- LiGaS2 (space group I-42d), on the lattice of LiAlS2: r2SCAN0 computed VBM–CBM gap 5.27 eV; vs observed: unstrained LiGaS2 (Pna21): band gap = 4.15 eV
- In₂ZnIr₂NiZr₃ (space group Amm2): r2SCAN distance between the nearest nickel and zinc atoms 2.44 angstrom, distance between the nearest nickel and indium atoms 2.60 angstrom, distance between the nearest iridium and zinc atoms 2.75 angstrom, distance between the nearest zirconium and iridium atoms 2.76 angstrom
- IrRh₂Li₃O₆ (space group C2/m): r2SCAN mean atomic volume 9.5 Å³ per atom
- ScBaO₂F (space group P4/mmm): r2SCAN magnitude of e²qQ/h at the Sc site 38.1 MHz, highest Sc NQR frequency 8.16 MHz, EFG Vzz (O) 2.72 ×10²¹ V/m², asymmetry parameter of the electric field gradient at O 0.06, magnitude of e²qQ/h at the O site 1.68 MHz, highest O NQR frequency 0.505 MHz
- RhFeHf₂ (space group P4/mmm): r2SCAN interband imaginary permittivity ε″ at 3 eV 15, interband imaginary permittivity ε″ at 5 eV 12
- Ni₁₆Mn₃Cr₃Si₇ (space group R3m): r2SCAN mean atomic volume 11.6 Å³ per atom
- cubic CoSi₂(110)/orthorhombic Cu₃Ge(100) interface, lattice match 3: r2SCAN+rVV10 work of separation W_sep 2.67 J m⁻², shortest interatomic distance across the interface 2.35 angstrom, contact potential across the interface 0.182 eV
- ordered In₀.₇₅Ga₀.₂₅Se₀.₅S₀.₅ (space group R3m), uniaxial [112̄0] strain of -1.5%: r2SCAN+D3(BJ) E_strain 1.403 meV per atom, uniaxial stress (+ tensile, − compressive) -1.133 GPa